At the DFT-HSE06 level, interstitial Zn in wurtzite ZnO [P63mc] (remark: shallow levels aren't counted) shows an equilibrium charge state over the whole gap of 2 e. At the DFT-HSE06 level, Na incorporated on the Sr sublattice (NaSr) in antiferrodistortive SrTiO$_3$ (remark: sensitive to the host's soft mode; the perfect host can distort, which the reference lacks; shallow levels aren't counted) shows an equilibrium charge state over the whole gap of -1 e.